Q: What does PBEsol+DMFT give for Ta2CrCo3 in R-3m?
A: The largest lasting moment of a d shell in the paramagnet is 0.436 μB, the largest instantaneous moment of a d shell is 2.035 μB and the mass enhancement of the quasiparticles is 1.329.

Q: What does r2SCAN meta-GGA give for the (010) face of Ca3Si2As4 in P2_1/c (Ca2As termination above As)?
A: The outer atoms move out from slab middle (As) is 0.11 Å.